First-principles data

C-type Lu2O3(110) covered by monoclinic NbSb2(001) | r2SCAN+rVV10 with HSE06 band edges (remark: this method failed a lab check: a barrier's change between two metals on one substrate) | n-type SBH: 1.41 eV | p-type SBH: 4.31 eV
antiperovskite Cr3GaN | HSE06 | N(E) within ~0.4 eV of E_F: 0.589 states/eV per atom
U2H2I3Br (P3m1) | r2SCAN+rVV10 | energy above hull (E_hull): 1 meV per atom | cohesive energy E_c: 3.94 eV per atom | mass density: 7.17 g/cm^3 | spin-orbit-corrected formation energy per atom: -1.081 eV per atom
rhombohedral PbHfS3 (R3c) | HSE06 | theoretical VBM–CBM gap: 1.91 eV